DFT results

When Ca3In in Cmcm is calculated with PBEsol, the D(E) averaged from about 0.2 eV below to about 0.2 eV above EF is 0.952 states/eV per atom.
We ran r²SCAN on VPt5 in No. 65 and found that its D(E) averaged from about 0.2 eV below to about 0.2 eV above EF is 1.053 states/eV per atom, its spin polarisation of the electronic states near the Fermi level is 28.38 % and its maximum spin magnetic moment on a single atom is 1.478 Bohr magnetons.
When V2AlC MAX phase in P63/mmc is calculated with vdW-DF-cx, the D(E) averaged from about 0.2 eV below to about 0.2 eV above EF is 0.556 states/eV per atom.
When In2CoSn in No. 216 is calculated with r²SCAN, the D(E) averaged from about 0.2 eV below to about 0.2 eV above EF is 0.943 states/eV per atom and the ⟨vF⟩ is 4.152 10⁵ m/s.
When NiAs-type ScTe is calculated with WC, the D(E) averaged from about 0.2 eV below to about 0.2 eV above EF is 0.856 states/eV per atom.
When a (1 1 0)-oriented surface of Ta3NbMn2 in No. 123 (8.7 Å thick film) is calculated with PBEsol, the D(E) averaged from about 0.2 eV below to about 0.2 eV above EF is 1.070 states/eV per atom.
When TiTe2 in No. 186 is calculated with HSE06, the D(E) averaged from about 0.2 eV below to about 0.2 eV above EF is 0.286 states/eV per atom.
We ran MS-PBEl on GaAl3N3As in No. 6 (uniaxial [100] strain of +0.8%) and found that its D(E) averaged from about 0.2 eV below to about 0.2 eV above EF is 0.065 states/eV per atom, its strain energy is 0.582 meV/atom and its uniaxial stress (+ tensile, − compressive) is 1.960 GPa.
We ran r²SCAN on HfTiSi in No. 139 and found that its D(E) averaged from about 0.2 eV below to about 0.2 eV above EF is 0.827 states/eV per atom.
When a (1 1 0)-oriented surface of LaYAg2 in No. 225 (5.2 Å thick film) is calculated with SOGGA, the D(E) averaged from about 0.2 eV below to about 0.2 eV above EF is 1.457 states/eV per atom.
We ran SCAN+rVV10 on CaMgPd2Si2 in No. 164 (uniaxial [11-20] strain of +0.5%) and found that its D(E) averaged from about 0.2 eV below to about 0.2 eV above EF is 0.379 states/eV per atom.
When Fe5NiGa2 in No. 139 is calculated with PBEsol, the D(E) averaged from about 0.2 eV below to about 0.2 eV above EF is 0.735 states/eV per atom, the spin polarisation of the electronic states near the Fermi level is -39.26 % and the maximum spin magnetic moment on a single atom is 2.382 Bohr magnetons.
We ran SCAN on Ta2B in No. 160 (using the Zr2B cell parameters) and found that its D(E) averaged from about 0.2 eV below to about 0.2 eV above EF is 0.876 states/eV per atom.
When a (1 0 0)-oriented surface of ScGeTe in No. 129 (17.2 Å thick film) is calculated with PBEsol, the D(E) averaged from about 0.2 eV below to about 0.2 eV above EF is 0.513 states/eV per atom.
We ran TASK on CaMgMnGa2 in P4/mmm and found that its D(E) averaged from about 0.2 eV below to about 0.2 eV above EF is 0.434 states/eV per atom, its spin polarisation of the electronic states near the Fermi level is 0.38 % and its maximum spin magnetic moment on a single atom is 2.896 Bohr magnetons.
We ran LDA on the (11-20) surface of ZnInF6 in R-3 (5.3 Å film) and found that its D(E) averaged from about 0.2 eV below to about 0.2 eV above EF is 1.175 states/eV per atom.